## lautite (CuAsS), single selenium impurity atom
r²SCAN results
remark: it replaces S
enthalpy of solution at saturation: 0.03 eV
solute misfit volume: 5.9 Å³ per solute atom

## YB4 (yttrium tetraboride) (P4/mbm), single nickel impurity atom
r²SCAN results
remark: it replaces Y
enthalpy of solution at saturation: 2.12 eV
solute misfit volume: -0.6 Å³ per solute atom

## Ti2AlC MAX phase, single yttrium impurity atom
r²SCAN results
remark: it replaces Al
enthalpy of solution at saturation: 1.02 eV
solute misfit volume: 6.5 Å³ per solute atom

## Ta2GaC MAX phase (P6_3/mmc), single aluminum impurity atom
r²SCAN results
remark: it replaces Ga
enthalpy of solution at saturation: 0.10 eV
solute misfit volume: 2.3 Å³ per solute atom

## monoclinic molybdenum ditelluride, single chromium impurity atom
r2SCAN+rVV10 results
remark: it replaces Mo
enthalpy of solution at saturation: 0.76 eV
solute misfit volume: 1.3 Å³ per solute atom
solute magnetic moment: 2.6 Bohr magnetons

## oP10-iron tetraboride, dilute Nb(Fe)
r²SCAN results
enthalpy of solution at saturation: 2.83 eV
solute misfit volume: 10.7 Å³ per solute atom

## Ta4N5 (I4/m), single aluminum impurity atom
r²SCAN results
remark: it replaces Ta
enthalpy of solution at saturation: 0.97 eV
solute misfit volume: -3.2 Å³ per solute atom

## Sr2AuN (Cmcm), dilute Ni solute
r²SCAN results
remark: it replaces Au
enthalpy of solution at saturation: 2.29 eV
solute misfit volume: -0.5 Å³ per solute atom
solute magnetic moment: 0.9 Bohr magnetons

## Pt5InP (P4/mmm), single calcium impurity atom
r²SCAN results
remark: it replaces In
enthalpy of solution at saturation: 0.47 eV
solute misfit volume: 2.1 Å³ per solute atom

## NbP (niobium phosphide) (I4_1md), single silicon impurity atom
r²SCAN results
remark: it replaces P
enthalpy of solution at saturation: 0.87 eV
solute misfit volume: 2.2 Å³ per solute atom

## α-diplatinum silicide, single aluminum impurity atom
r²SCAN results
remark: it replaces Si
enthalpy of solution at saturation: 0.00 eV
solute misfit volume: 1.6 Å³ per solute atom

## fluorite-type PtSn2, single molybdenum impurity atom
r²SCAN results
remark: it replaces Pt
enthalpy of solution at saturation: 0.87 eV
solute misfit volume: -5.0 Å³ per solute atom
strongest impurity–vacancy binding energy (vacancy on a neighbouring site): -0.56 eV

## TiW (Fd-3m), single platinum impurity atom
r²SCAN results
remark: it replaces W
enthalpy of solution at saturation: 0.91 eV
solute misfit volume: -3.0 Å³ per solute atom

## TiCoSi (Pnma), single chromium impurity atom
r²SCAN results
remark: it replaces Ti
enthalpy of solution at saturation: 0.10 eV
solute misfit volume: -2.4 Å³ per solute atom
solute magnetic moment: -2.8 Bohr magnetons

## cubic vanadium nitride, single zinc impurity atom
r²SCAN results
remark: it replaces V
enthalpy of solution at saturation: 1.36 eV
solute misfit volume: 1.2 Å³ per solute atom

## Y3Mg7Ru (P63/mmc), dilute Cu solute
r²SCAN results
remark: it replaces Ru
enthalpy of solution at saturation: 0.35 eV
solute misfit volume: -1.6 Å³ per solute atom